Computed values

RbSrNbO₄ [No. 19] by r2SCAN -> total magnetic moment 0.00 μB per formula unit